Calculated properties

When SnGe$_{12}$Si (space group R3m) is calculated with PBEsol, the ΔE$_{f}$ is 0.03 eV atom⁻¹.
When MoHfSi$_{2}$C$_{4}$ (space group P3m1) (-1% equibiaxial strain in (0001)) is calculated with SevenNet-l3i5 (machine-learned potential), the lowest zone-center optical phonon frequency (negative if imaginary) is 54.52 cm-1.
When D022 titanium trialuminide is calculated with r²SCAN, the DOS at E$_{F}$ is 0.39 per eV per atom.
When BiAuW$_{5}$ (space group P4mm) is calculated with r²SCAN, the mass per unit volume is 16.90 g cm⁻³, the energy relative to competing phases is 52 meV/atom, the cohesive energy E$_{c}$ is 6.46 eV atom⁻¹ and the total DOS at the Fermi energy is 0.42 per eV per atom.
When elemental nitrogen (space group P-1) is calculated with G0W0+BSE, the E$_{b}$ (lowest direct exciton) is 6.020 eV, the energy of the first bright exciton is 12.03 eV and the real part of the complex refractive index at 589 nm with excitonic effects is 1.303. Measurements on N2 (solid) find a refractive index of 1.22 (4 K).
We ran r2SCAN+rVV10 on P42/mmc PtS(110) on P-4m2 CdZnTe2(001) [zincblende (100)] and found that its work of separation W$_{sep}$ is 1.02 J/m^2, its shortest film–substrate distance is 2.33 angstrom and its potential step due to the interface dipole is 0.94 eV.
When RhCrCuSe$_{4}$ (space group Imma) is calculated with r2SCAN+SOC, the spin magnetisation is 0.21 T. In the lab, RhCrCuSe4 (spinel, Fd-3m) shows a saturation moment per atom of 0.3 μB.
We ran r2SCAN+SOC on ordered GeSe$_{0.875}$S$_{0.125}$ (space group P-1) (remark: The undoped crystal's own electrons and holes change the coefficient by 10 μV/K or more up to 10¹⁸ per cm³ at 900 K, and the second set's often at heavier doping and lower temperature too. Those values hang on the gap, and on giving electrons and holes the same relaxation time. r2SCAN usually makes a gap too narrow. HSE06 gives these bands a gap of 1.39 eV) and found that its Seebeck coefficient S (undoped, DOS scattering, 600 K) is -702 μV/K and its Seebeck coefficient S (undoped, DOS scattering, 900 K) is -437 μV/K.
When N on S's site in YCuTeS (space group P21/c) (in the growth that favours it most) is calculated with r2SCAN with HSE06 band edges, the defect formation energy at the valence band maximum (q = 0) is 2.37 eV and the defect formation energy at the valence band maximum (q = -1) is 2.38 eV.
We ran r²SCAN on the dilute limit of Al doping in Nb$_{2}$B$_{3}$ (space group Cmcm) (remark: it replaces Nb) and found that its enthalpy of dissolution per solute atom at saturation is 0.77 eV and its misfit volume ΔV is -2.8 Å³ per solute atom.
When an Al atom occupying a La lattice site adjacent to a Zr atom occupying a La lattice site in hexagonal lanthanum sesquioxide (space group P-3m1) is calculated with PBE0, the pairing energy for Al$_\text{La}^{0}$ + Zr$_\text{La}^{1+}$ → (Al$_\text{La}$–Zr$_\text{La}$)$^{1+}$ (positive = bound) is 0.32 eV and the pairing energy for Al$_\text{La}^{0}$ + Zr$_\text{La}^{1-}$ → (Al$_\text{La}$–Zr$_\text{La}$)$^{1-}$ (positive = bound) is 0.56 eV.
We ran PBEsol on MoTiN$_{2}$ (space group P-3m1) and found that its theoretical E$_{gap}$ is 0.00 eV.
We ran r²SCAN on the 119Sn Mössbauer spectrum of Sn$_{5}$CaSr$_{2}$ (space group Cmcm) and found that its site-averaged isomer shift δ$_{IS}$ (CaSnO$_{3}$ or SnO$_{2}$ reference) is 2.25 mm/s.
We ran r²SCAN on IrNiCoFe (space group Pmmm) and found that its bulk modulus is 219 GPa.
When La21Mn8Si7C12 (space group Fm-3m) is calculated with r²SCAN, the nearest-neighbour bond length d(Mn–C) is 1.90 angstrom, the nearest-neighbour bond length d(La–C) is 2.62 angstrom and the nearest-neighbour bond length d(La–Si) is 3.24 angstrom.
We ran LDA on Ni$_{2}$Cd$_{2}$MgO$_{5}$ (space group Cm) and found that its density of states within about 0.2 eV of the Fermi energy is 0.372 states/eV per atom, its spin polarization near the Fermi level is -15.36 % and its maximum site-projected spin moment is 1.124 μB.